{"formula": "Cu5Au4Al", "sg": "P-1, #2", "xc": "DFT (r2SCAN)", "remark": "metallic, and in good metals electrons carry most of the heat", "K/G": 4.34, "longitudinal wave velocity [km s⁻¹]": 3.91, "shear sound velocity [km s⁻¹]": 1.64, "Debye-averaged speed of sound [km s⁻¹]": 1.86, "Debye temperature TD [K]": 228, "κph,min [W/mK]": 0.68}
{"formula": "NaBaAgGeS4", "sg": "I-4, #82", "xc": "DFT (r2SCAN)", "K/G": 2.40, "longitudinal wave velocity [km s⁻¹]": 4.09, "shear sound velocity [km s⁻¹]": 2.12, "Debye-averaged speed of sound [km s⁻¹]": 2.37, "Debye temperature TD [K]": 243, "κph,min [W/mK]": 0.55}
{"formula": "Cs2Cu2TiS4", "sg": "P42/mcm, #132", "xc": "r2SCAN+rVV10", "K/G": 1.60, "longitudinal wave velocity [km s⁻¹]": 4.09, "shear sound velocity [km s⁻¹]": 2.39, "Debye-averaged speed of sound [km s⁻¹]": 2.65, "Debye temperature TD [K]": 273, "κph,min [W/mK]": 0.59}
{"formula": "Hf3CoRu2", "sg": "P4/mmm", "xc": "DFT (r2SCAN)", "remark": "metallic, and in good metals electrons carry most of the heat", "K/G": 1.94, "longitudinal wave velocity [km s⁻¹]": 4.86, "shear sound velocity [km s⁻¹]": 2.68, "Debye-averaged speed of sound [km s⁻¹]": 2.99, "Debye temperature TD [K]": 349, "κph,min [W/mK]": 0.88}
{"formula": "La3NbO4Se2F2", "sg": "Pnma, #62", "xc": "DFT (r2SCAN)", "K/G": 2.02, "longitudinal wave velocity [km s⁻¹]": 5.25, "shear sound velocity [km s⁻¹]": 2.87, "Debye-averaged speed of sound [km s⁻¹]": 3.20, "Debye temperature TD [K]": 368, "κph,min [W/mK]": 0.92}
{"formula": "Ba2InCrTe5", "sg": "Cmc21, #36", "xc": "r2SCAN+rVV10", "K/G": 1.92, "longitudinal wave velocity [km s⁻¹]": 3.06, "shear sound velocity [km s⁻¹]": 1.70, "Debye-averaged speed of sound [km s⁻¹]": 1.89, "Debye temperature TD [K]": 173, "κph,min [W/mK]": 0.34}
{"formula": "Ti2Pt9Al", "sg": "P4/mmm, #123", "xc": "DFT (r2SCAN)", "remark": "metallic, and in good metals electrons carry most of the heat", "K/G": 2.34, "longitudinal wave velocity [km s⁻¹]": 4.79, "shear sound velocity [km s⁻¹]": 2.50, "Debye-averaged speed of sound [km s⁻¹]": 2.80, "Debye temperature TD [K]": 338, "κph,min [W/mK]": 0.90}
{"formula": "CaPt2In7", "sg": "I4/mmm, #139", "xc": "DFT (r2SCAN)", "remark": "metallic, and in good metals electrons carry most of the heat", "K/G": 2.47, "longitudinal wave velocity [km s⁻¹]": 3.41, "shear sound velocity [km s⁻¹]": 1.75, "Debye-averaged speed of sound [km s⁻¹]": 1.96, "Debye temperature TD [K]": 203, "κph,min [W/mK]": 0.47}
{"formula": "HfZr3Bi2P2", "sg": "P3m1, #156", "xc": "DFT (r2SCAN)", "remark": "metallic, and in good metals electrons carry most of the heat", "K/G": 1.69, "longitudinal wave velocity [km s⁻¹]": 4.80, "shear sound velocity [km s⁻¹]": 2.76, "Debye-averaged speed of sound [km s⁻¹]": 3.07, "Debye temperature TD [K]": 327, "κph,min [W/mK]": 0.74}
{"formula": "YAg4In", "sg": "F-43m, #216", "xc": "DFT (r2SCAN)", "remark": "metallic, and in good metals electrons carry most of the heat", "K/G": 2.29, "longitudinal wave velocity [km s⁻¹]": 4.07, "shear sound velocity [km s⁻¹]": 2.14, "Debye-averaged speed of sound [km s⁻¹]": 2.39, "Debye temperature TD [K]": 262, "κph,min [W/mK]": 0.63}
{"formula": "Y2HfO5", "sg": "Cmcm, #63", "xc": "DFT (r2SCAN)", "K/G": 2.98, "longitudinal wave velocity [km s⁻¹]": 6.16, "shear sound velocity [km s⁻¹]": 2.97, "Debye-averaged speed of sound [km s⁻¹]": 3.34, "Debye temperature TD [K]": 398, "κph,min [W/mK]": 1.1}
{"formula": "RuZn2Si", "sg": "P63/mmc, #194", "xc": "DFT (r2SCAN)", "remark": "metallic, and in good metals electrons carry most of the heat", "K/G": 2.52, "longitudinal wave velocity [km s⁻¹]": 5.53, "shear sound velocity [km s⁻¹]": 2.82, "Debye-averaged speed of sound [km s⁻¹]": 3.16, "Debye temperature TD [K]": 385, "κph,min [W/mK]": 1.0}
{"formula": "VFeIrGa", "sg": "F-43m", "xc": "DFT (r2SCAN)", "remark": "metallic, and in good metals electrons carry most of the heat", "K/G": 2.72, "longitudinal wave velocity [km s⁻¹]": 5.23, "shear sound velocity [km s⁻¹]": 2.60, "Debye-averaged speed of sound [km s⁻¹]": 2.92, "Debye temperature TD [K]": 368, "κph,min [W/mK]": 1.0}
{"formula": "HfGa7", "sg": "Fm-3m, #225", "xc": "DFT (r2SCAN)", "remark": "metallic, and in good metals electrons carry most of the heat", "K/G": 5.59, "longitudinal wave velocity [km s⁻¹]": 3.57, "shear sound velocity [km s⁻¹]": 1.36, "Debye-averaged speed of sound [km s⁻¹]": 1.54, "Debye temperature TD [K]": 177, "κph,min [W/mK]": 0.52}
{"formula": "SrCa6Rh", "sg": "C2/c, #15", "xc": "DFT (r2SCAN)", "remark": "metallic, and in good metals electrons carry most of the heat", "K/G": 1.66, "longitudinal wave velocity [km s⁻¹]": 3.70, "shear sound velocity [km s⁻¹]": 2.14, "Debye-averaged speed of sound [km s⁻¹]": 2.38, "Debye temperature TD [K]": 206, "κph,min [W/mK]": 0.38}
{"formula": "Ba2Ag2NiO2Se2", "sg": "I4/mmm", "xc": "DFT (r2SCAN)", "K/G": 1.91, "longitudinal wave velocity [km s⁻¹]": 4.13, "shear sound velocity [km s⁻¹]": 2.30, "Debye-averaged speed of sound [km s⁻¹]": 2.56, "Debye temperature TD [K]": 281, "κph,min [W/mK]": 0.66}
{"formula": "LaNb2O6Cl", "sg": "Pnma, #62", "xc": "DFT (r2SCAN)", "K/G": 1.79, "longitudinal wave velocity [km s⁻¹]": 6.26, "shear sound velocity [km s⁻¹]": 3.54, "Debye-averaged speed of sound [km s⁻¹]": 3.94, "Debye temperature TD [K]": 475, "κph,min [W/mK]": 1.2}
{"formula": "Zr2CoNi3Si4", "sg": "P-4m2, #115", "xc": "DFT (r2SCAN)", "remark": "metallic, and in good metals electrons carry most of the heat", "K/G": 2.25, "longitudinal wave velocity [km s⁻¹]": 6.73, "shear sound velocity [km s⁻¹]": 3.55, "Debye-averaged speed of sound [km s⁻¹]": 3.97, "Debye temperature TD [K]": 497, "κph,min [W/mK]": 1.4}
{"formula": "Rb2Zn5As4", "sg": "Cmcm, #63", "xc": "DFT (r2SCAN)", "K/G": 1.59, "longitudinal wave velocity [km s⁻¹]": 4.13, "shear sound velocity [km s⁻¹]": 2.41, "Debye-averaged speed of sound [km s⁻¹]": 2.68, "Debye temperature TD [K]": 284, "κph,min [W/mK]": 0.63}
{"formula": "Na4CuAgAs2", "sg": "C2/m, #12", "xc": "DFT (r2SCAN)", "K/G": 1.67, "longitudinal wave velocity [km s⁻¹]": 3.89, "shear sound velocity [km s⁻¹]": 2.24, "Debye-averaged speed of sound [km s⁻¹]": 2.49, "Debye temperature TD [K]": 266, "κph,min [W/mK]": 0.60}
{"formula": "YRh2Si", "sg": "Cmcm, #63", "xc": "DFT (r2SCAN)", "remark": "metallic, and in good metals electrons carry most of the heat", "K/G": 2.95, "longitudinal wave velocity [km s⁻¹]": 5.47, "shear sound velocity [km s⁻¹]": 2.64, "Debye-averaged speed of sound [km s⁻¹]": 2.97, "Debye temperature TD [K]": 340, "κph,min [W/mK]": 0.89}
{"formula": "ordered Ba1.5Sr0.5Sn", "sg": "Ibam, #72", "xc": "DFT (r2SCAN)", "K/G": 1.70, "longitudinal wave velocity [km s⁻¹]": 2.77, "shear sound velocity [km s⁻¹]": 1.59, "Debye-averaged speed of sound [km s⁻¹]": 1.77, "Debye temperature TD [K]": 149, "κph,min [W/mK]": 0.26}
{"formula": "LaCuAu", "sg": "P-6m2, #187", "xc": "DFT (r2SCAN)", "remark": "metallic, and in good metals electrons carry most of the heat", "K/G": 4.27, "longitudinal wave velocity [km s⁻¹]": 3.31, "shear sound velocity [km s⁻¹]": 1.40, "Debye-averaged speed of sound [km s⁻¹]": 1.58, "Debye temperature TD [K]": 167, "κph,min [W/mK]": 0.43}
{"formula": "pyrochlore erbium stannate", "xc": "DFT (r2SCAN)", "K/G": 1.82, "longitudinal wave velocity [km s⁻¹]": 6.36, "shear sound velocity [km s⁻¹]": 3.58, "Debye-averaged speed of sound [km s⁻¹]": 3.99, "Debye temperature TD [K]": 511, "κph,min [W/mK]": 1.4}
{"formula": "Ti6NbSn", "sg": "Amm2, #38", "xc": "DFT (r2SCAN)", "remark": "metallic, and in good metals electrons carry most of the heat", "K/G": 2.64, "longitudinal wave velocity [km s⁻¹]": 5.42, "shear sound velocity [km s⁻¹]": 2.72, "Debye-averaged speed of sound [km s⁻¹]": 3.05, "Debye temperature TD [K]": 348, "κph,min [W/mK]": 0.89}
{"formula": "IrPSe", "sg": "P213, #198", "xc": "DFT (r2SCAN)", "K/G": 1.50, "longitudinal wave velocity [km s⁻¹]": 5.91, "shear sound velocity [km s⁻¹]": 3.51, "Debye-averaged speed of sound [km s⁻¹]": 3.89, "Debye temperature TD [K]": 454, "κph,min [W/mK]": 1.1}
{"formula": "Eu2Cu6P5", "sg": "I4/mmm, #139", "xc": "DFT (r2SCAN)", "remark": "metallic, and in good metals electrons carry most of the heat", "K/G": 1.81, "longitudinal wave velocity [km s⁻¹]": 5.11, "shear sound velocity [km s⁻¹]": 2.88, "Debye-averaged speed of sound [km s⁻¹]": 3.21, "Debye temperature TD [K]": 384, "κph,min [W/mK]": 0.98}
{"formula": "CaPtZnSi2", "sg": "I-4m2, #119", "xc": "DFT (r2SCAN)", "remark": "metallic, and in good metals electrons carry most of the heat", "K/G": 2.03, "longitudinal wave velocity [km s⁻¹]": 5.18, "shear sound velocity [km s⁻¹]": 2.83, "Debye-averaged speed of sound [km s⁻¹]": 3.15, "Debye temperature TD [K]": 363, "κph,min [W/mK]": 0.90}
{"formula": "TiNiZn5", "sg": "P4/mmm, #123", "xc": "DFT (r2SCAN)", "remark": "metallic, and in good metals electrons carry most of the heat", "K/G": 1.98, "longitudinal wave velocity [km s⁻¹]": 5.13, "shear sound velocity [km s⁻¹]": 2.82, "Debye-averaged speed of sound [km s⁻¹]": 3.14, "Debye temperature TD [K]": 383, "κph,min [W/mK]": 1.0}
{"formula": "VRu2Ir", "sg": "P1, #1", "xc": "DFT (r2SCAN)", "remark": "metallic, and in good metals electrons carry most of the heat", "K/G": 1.86, "longitudinal wave velocity [km s⁻¹]": 6.31, "shear sound velocity [km s⁻¹]": 3.53, "Debye-averaged speed of sound [km s⁻¹]": 3.93, "Debye temperature TD [K]": 491, "κph,min [W/mK]": 1.3}
{"formula": "Ba2La2Mn4O11", "sg": "Cmmm, #65", "xc": "r2SCAN+U", "K/G": 1.74, "longitudinal wave velocity [km s⁻¹]": 6.36, "shear sound velocity [km s⁻¹]": 3.63, "Debye-averaged speed of sound [km s⁻¹]": 4.03, "Debye temperature TD [K]": 511, "κph,min [W/mK]": 1.4}
{"formula": "BaAlSn", "sg": "P-6m2, #187", "xc": "DFT (r2SCAN)", "remark": "metallic, and in good metals electrons carry most of the heat", "K/G": 1.44, "longitudinal wave velocity [km s⁻¹]": 4.07, "shear sound velocity [km s⁻¹]": 2.45, "Debye-averaged speed of sound [km s⁻¹]": 2.71, "Debye temperature TD [K]": 252, "κph,min [W/mK]": 0.49}